Calculated properties

Crystal  Symmetry  Functional  Remark  Result
Ni5Cu7  #65  DFT (r2SCAN)  the magnetic order is undecided  magnetic moment 2.31 μB per formula unit
Pb2(BF4)F3  Cm  HSE06+D3  -  total magnetic moment 0.00 μB/formula unit
SrHg2Sn2  #139  DFT (PBEsol)  -  total spin moment 0.00 μB per formula unit
Ba3CeV2O9  C2  r2SCAN+U  -  magnetic moment 0.00 μB per formula unit
Ni2Ir  #8  DFT (r2SCAN)  -  magnetic moment per formula unit 2.27 μB
Sr2RhCu2  #71  DFT (r2SCAN)  -  total magnetic moment per formula unit 0.00 μB
CuBe2GaTe4  Pmn21  r2SCAN+rVV10  -  total spin moment per formula unit 0.00 μB
KLaV2O6  #123  DFT (r2SCAN)  another spin order may be lower  magnetic moment 2.0 μB/formula unit
Zr2B2S  #194  r2SCAN+rVV10  -  net magnetic moment per formula unit 0.00 μB
CrBO3  #167  DFT (r2SCAN)  -  total spin moment 0.00 μB per formula unit
W2FeB2  P4/mbm  TM  other calculations of this phase find no net moment  total magnetic moment 1.80 μB per formula unit
Ta2WO7  #71  r2SCAN+rVV10  -  total magnetic moment per formula unit 0.23 μB
Ca2CrRh3  R-3m  N12  -  total spin moment 0.00 μB/formula unit
Ag4GeO4  #86  DFT (r2SCAN)  -  net magnetic moment 0.00 μB per formula unit
PH3S  #14  r2SCAN+D4  -  total magnetic moment 0.00 μB per formula unit
BaCa2Sb2  #164  r2SCAN+rVV10  -  magnetic moment 0.00 μB/formula unit
CuGaTeS  Cc  hybrid DFT (HSE06)  -  total magnetic moment per formula unit 0.00 μB
AuBe5-type HfNi5  -  r2SCAN+rVV10  -  magnetic moment 1.46 μB/formula unit
GdAuSn  #186  r2SCAN+SOC  other calculations of this phase find no net moment  net moment 7.03 μB/formula unit
Mn2Sn2Ge  #64  DFT (PBE)  another spin order may be lower  net moment per formula unit 5.2 μB
Mn4Co11Ge5  #166  DFT (r2SCAN)  -  net moment 25.99 μB per formula unit
Mg2HfO4  #12  DFT (r2SCAN)  -  total magnetic moment per formula unit 0.00 μB
KNa4I4Cl  #87  r2SCAN+rVV10  -  magnetic moment per formula unit 0.00 μB
Gd3Co6Ga2  #229  PBE+U  another spin order may be lower  net magnetic moment per formula unit 16.80 μB